{"compound": "monoclinic Na2Te2O5 (sodium ditellurite)", "space_group": "C2/c, monoclinic", "system": "vacant O site, site 8f at 0.25 0.25 0.37", "method": "DD-RSH-CAM", "remark": "further charges may be stable", "E(2+/0) - E_VBM [eV]": 2.73, "E_CBM - E(2+/0) [eV]": 2.67}
{"compound": "monoclinic Ag1 Sn5 Te6", "space_group": "C2/m, monoclinic", "method": "r2SCAN+rVV10", "Ag 4d projected DOS at the Fermi level (states/eV per Ag atom)": 0.13, "Sn 5s projected DOS at the Fermi level (states/eV per Sn atom)": 0.22, "Sn 5p projected DOS at the Fermi level (states/eV per Sn atom)": 0.14, "Te 5s projected DOS at the Fermi level (states/eV per Te atom)": 0.013, "Te 5p projected DOS at the Fermi level (states/eV per Te atom)": 0.47}
{"compound": "TaNbAs2P2", "space_group": "P1", "method": "GAM", "average volume per atom [Å3/atom]": 16.4}
{"compound": "SrCu2O3", "space_group": "Cmmm", "method": "r2SCAN+U", "thermal-conductivity-weighted median phonon mean free path Λ50 at 300 K (Boltzmann transport, r2SCAN with Hubbard U) [nm]": 18.5, "Γ_4ph/Γ_total of heat-carrying phonons at 300 K (r2SCAN+U, BTE) [%]": 7.0}
{"compound": "monoclinic Cd1 Cl6 Rb1 Ru1", "space_group": "C2, monoclinic", "method": "r2SCAN+rVV10", "electric field gradient Vzz at Cd [×10²¹ V/m²]": 3.01, "asymmetry parameter of the electric field gradient at Cd": 0.44, "electric field gradient Vzz at Ru [×10²¹ V/m²]": 17.5, "asymmetry parameter of the electric field gradient at Ru": 0.28, "Ru NQCC (absolute value) [MHz]": 194, "highest pure quadrupole resonance frequency of ruthenium [MHz]": 57.5}
{"compound": "F-43m InAs(111)A on R-3m Sb2Te3(0001)", "method": "r2SCAN+rVV10 with HSE06 band edges", "valence-band offset (InAs minus Sb2Te3) [eV]": 0.434, "conduction-band offset (InAs minus Sb2Te3) [eV]": 0.513}
{"compound": "orthorhombic At1 H5 Sr3", "space_group": "Cmcm, orthorhombic", "method": "DFT-r2SCAN", "average volume per atom [Å3/atom]": 18.6}
{"compound": "tetragonal Ag1 C1 Ir1 Sc2", "space_group": "P4/mmm, tetragonal", "method": "DFT-r2SCAN", "intraband plasma frequency [eV]": 3.41, "vF,rms [×10⁵ m/s]": 6.08, "resistivity–mean free path product (ρλ) [×10⁻¹⁶ Ω m²]": 27.0, "smallest intraband plasma frequency [eV]": 3.35, "Drude plasma energy (maximum over directions) [eV]": 3.44, "resistivity–mean free path product along the best axis [×10⁻¹⁶ Ω m²]": 26.6}